- CaY<sub>3</sub>Cu<sub>4</sub> (R-3m, #166): DFT (r2SCAN) unscreened plasma energy of the conduction electrons 4.89 eV, lowest bare plasma energy over all polarisations 4.62 eV, energy of the lowest plasmon mode 10.28 eV, negative of the ratio of the real to the imaginary part of the permittivity at 633 nm 0.70, solar absorptivity of the opaque material 37 %, VLT (10 nm film) 54 %
- Ti<sub>4</sub>FeN<sub>2</sub> (Cmcm, #63): DFT (r2SCAN) (remark: metallic, and in good metals electrons carry most of the heat) ratio of bulk modulus to shear modulus 1.56, P-wave velocity V<sub>P</sub> 8.62 km/s, transverse sound velocity 5.07 km/s, average acoustic velocity 5.62 km/s, Debye temperature θ<sub>D</sub> 737 K, minimal lattice thermal conductivity (k<sub>min</sub>) 2.0 W m-1 K-1
- Ni<sub>6</sub>GeS<sub>2</sub> (I4mm, #107): DFT (r2SCAN) net magnetization 0.018 T, spin polarisation P(E<sub>F</sub>) 26 %
- In2AlGaN3As (Cm): DFT-PBEsol wavenumber of the lowest-lying optical phonon at the Brillouin zone centre (negative if imaginary) 53.52 1/cm
- Ca<sub>2</sub>Cu<sub>2</sub>Sn (Cmmm, #65): DFT-PBEsol average volume per atom 21.4 Å³ per atom
- Ac2NI2Cl (Ibam): r²SCAN+rVV10 electron DOS effective mass 0.52 m0, N<sub>c</sub> at 300 K 9.4e+18 cm^-3, energy separation to the next conduction band 0.58 eV, effective mass of a hole (m*<sub>h</sub>) 1.4 m0, hole DOS mass m<sub>dh</sub> 1.9 m0, VB effective density of states at 300 K 6.8e+19 cm^-3
- Y<sub>3</sub>SbS (Cmcm, #63): r²SCAN+rVV10 logarithmic derivative of the magnetic moment with respect to volume 3.14, bulk modulus of elasticity 75.5 GPa
- RaY₂Si₂O₇F₂ (P-1, #2): DFT (r2SCAN) mean Ra Bader volume 26.5 Å³, mean Y Bader volume 12.3 Å³, mean Si Bader volume 2.8 Å³, mean O Bader volume 15.1 Å³, mean F Bader volume 14.7 Å³
- Fm-3m TiN(100) on Fm-3m YN(100): r²SCAN+rVV10 shortest interatomic distance across the interface 2.42 Å, interfacial dipole 0.224 eV
- SrMg2Ag4 (I4/mmm): DFT (r2SCAN) width of the hyperbolic frequency range 0.00 eV, ⟨ε<sub>2</sub>^inter⟩ (800–2500 nm) 42
- Al<sub>2</sub>GeS<sub>4</sub> (Cccm, #66): r²SCAN shifted to the HSE06 gap RI at 589 nm (along a) 2.78, index of refraction for b-polarized light (589 nm) 3.04, n (E ∥ c, λ = 589 nm) 2.97
- La4RhTe2Se (P2/m): r²SCAN+rVV10 ⟨ε<sub>2</sub>^inter⟩ (800–2500 nm) 12
- RhSi (110) [P2<sub>1</sub>3]/GeSe (100) [Pnma] stack, lattice match 2: r²SCAN+rVV10 (remark: this method failed a lab check: work of separation) work of separation (WoS) 0.742 J m-2
- LaHf3N4 (P63/mmc): DFT (r2SCAN) energy cost of the most favourable interchange of two atoms of different species 2.45 eV
- Rb<sub>2</sub>SiP<sub>2</sub> (Ibam, #72): HLE17 conduction-band effective mass 0.83 m0
- HgCd<sub>3</sub>TeSe<sub>3</sub> (R3m, #160): hybrid DFT (HSE06) calculated minimum vertical gap between the valence and conduction bands 0.97 eV, calculated electronic band gap E<sub>g</sub> with SOC included 0.79 eV